Simulation summary

tetragonal BaScSb [I4/mmm, tetragonal] | r²SCAN+rVV10 | absorption of a small sphere in water (400 to 700 nm) 13 μm²/μm³ | absorption of a small sphere in water (700 to 1350 nm) 7.5 μm²/μm³